DFT results

* Mo₀.₂₅W₀.₇₅Se₂/WSSe van der Waals heterostructure: r2SCAN+rVV10 with HSE06 band edges electron barrier from the lower sheet into the upper -0.265 eV